* Ba2MoO6Sr (space group C2/m), electrons: r2SCAN + SOC absolute Seebeck coefficient S(T = 600 K) at doping level N = 1e+18 cm⁻³ -679 uV/K, absolute Seebeck coefficient S(T = 600 K) at doping level N = 1e+19 cm⁻³ -481 uV/K, absolute Seebeck coefficient S(T = 600 K) at doping level N = 1e+20 cm⁻³ -289 uV/K, absolute Seebeck coefficient S(T = 600 K) at doping level N = 1e+21 cm⁻³ -120 uV/K
* InS2Sc (space group R-3m), holes: HSE06 + SOC absolute Seebeck coefficient S(T = 600 K) at doping level N = 1e+18 cm⁻³ 461 uV/K, absolute Seebeck coefficient S(T = 600 K) at doping level N = 1e+19 cm⁻³ 268 uV/K, absolute Seebeck coefficient S(T = 600 K) at doping level N = 1e+20 cm⁻³ 103 uV/K